First-principles data

| Compound | Symmetry | Case | experiment | Theory | Result |
|---|---|---|---|---|---|
| tetragonal AlNbO₄ | #109 | [001], [100] shear strain component = +0.75% | - | MACE-MPA-0 (machine-learned potential) | lowest zone-centre optic mode frequency (negative when imaginary) 114.9 1/cm |
| orthorhombic BiCsLi₄RbSb | #25 | - | - | PET-OMat-S (machine-learned potential) | lowest zone-centre optic mode frequency (negative when imaginary) 32.51 1/cm |
| PbCO2Cl | C2/m | -1% biaxial strain in the (010) plane | - | DFT-PBEsol | lowest zone-centre optic mode frequency (negative when imaginary) 36.27 1/cm; orientationally averaged electronic relative permittivity ε_r,∞ 4.800; n_avg (long-wavelength limit, mean over directions) 2.191 |
| 6H-CSi | #186 | under 2.5 GPa pressure | CSi (6H, P63mc): thermal conductivity = 4.9 W/(cm K) (single crystal, in the basal plane, 300 K, n-type, N impurity 1e17 per cm3, longitudinal heat flow); CSi (6H, P63mc) at ambient pressure: thermal conductivity = 4.9 W/(cm K) (300 K), thermal conductivity = 273 W/(m K) (single crystal, along c, 300 K, semi-insulating) | DFT-r2SCAN | lowest zone-centre optic mode frequency (negative when imaginary) 147.6 1/cm; average κ_L at room temperature 380.9 W/(m K); basal-plane (⊥ c) lattice thermal conductivity at room temperature 430.7 W/(m K); c-axis lattice thermal conductivity at room temperature 281.3 W/(m K); isotropic average of the lattice thermal conductivity tensor at room temperature in the absence of isotopic disorder 433.1 W/(m K) |
| hexagonal AlB₂ | #191 | +1% strain along the [0001] axis, no transverse cell relaxation | - | DFT-HSE06 | lowest zone-centre optic mode frequency (negative when imaginary) 290.5 1/cm |
| monoclinic Ag₂GeSeTe₃Zn | #8 | - | - | PET-MAD-S 1.6 (machine-learned potential) | lowest zone-centre optic mode frequency (negative when imaginary) 40.91 1/cm |
| rhombohedral GeInTe₂ | #166 | -0.5% [1-100] uniaxial strain | - | DFT (LDA) | lowest zone-centre optic mode frequency (negative when imaginary) 62.57 1/cm |
| tetragonal CaInOSr₂ | #123 | - | - | DFT-HSE06 | lowest zone-centre optic mode frequency (negative when imaginary) 71.27 1/cm |
| trigonal Pb₂SSnTe₂ | #156 | - | - | DFT-r2SCAN | lowest zone-centre optic mode frequency (negative when imaginary) 14.83 1/cm |
| cubic AlCTi₃ | #221 | biaxially strained by +1.2% in the (001) plane | - | DFT-PBEsol | lowest zone-centre optic mode frequency (negative when imaginary) 220.2 1/cm |
| orthorhombic ordered Hf₀.₂Zr₀.₈ | #71 | - | - | DFT-HSE06 | lowest zone-centre optic mode frequency (negative when imaginary) 59.56 1/cm |
| trigonal LiNaSe₂Zn | #156 | - | - | MACE-MPA-0 (machine-learned potential) | lowest zone-centre optic mode frequency (negative when imaginary) 69.96 1/cm |
| monoclinic ordered Cu₂HgSi₀.₅Ge₀.₅S₄ | #6 | -1% [100] uniaxial strain | - | DFT-PBEsol | lowest zone-centre optic mode frequency (negative when imaginary) 32.00 1/cm |
| rhombohedral Al₂As₃Ga | #146 | - | - | r²SCAN+D3(BJ) | lowest zone-centre optic mode frequency (negative when imaginary) 69.50 1/cm; orientationally averaged electronic relative permittivity ε_r,∞ 9.015; n_avg (long-wavelength limit, mean over directions) 3.002 |
| tetragonal HfSnZr | #129 | - | - | MACE-MPA-0 (machine-learned potential) | lowest zone-centre optic mode frequency (negative when imaginary) 62.21 1/cm |
| BaPt3Cu2 | P6/mmm | - | - | PET-OMat-S (machine-learned potential) | lowest zone-centre optic mode frequency (negative when imaginary) 71.98 1/cm |